Computed values

Cr(110)/Y2SiO5(−111) (X2 oxyorthosilicate type) interface / r2SCAN+rVV10 / metal–substrate distance 1.61 Å
BaAs2S4 (P1) / r2SCAN+rVV10 shifted to the HSE06 gap / n at 589 nm along the indicatrix axis 46° from the crystallographic c axis 2.42 / refractive index at 589 nm nearly parallel to a* 2.71 / n(589 nm) at 34° from the b axis 2.79
ordered Mg0.5Zn0.5Te (P3m1) / r2SCAN+rVV10 and r2SCAN / stiffness matrix element C11 67.5 GPa / stiffness matrix element C12 33.6 GPa / stiffness matrix element C13 27.7 GPa / stiffness matrix element C33 83.4 GPa / stiffness matrix element C44 13.3 GPa / stiffness matrix element C14 0.5 GPa
intermetallic Ca8In2Sn (C2/m) / r²SCAN / n(In 5s) per atom summed over filled states 1.6 / DOS-weighted average of E − E_F over occupied In 5s states -5.54 eV / n(In 5p) per atom summed over filled states 4.0 / DOS-weighted average of E − E_F over occupied In 5p states -1.38 eV / n(Sn 5s) per atom summed over filled states 1.7 / DOS-weighted average of E − E_F over occupied Sn 5s states -7.46 eV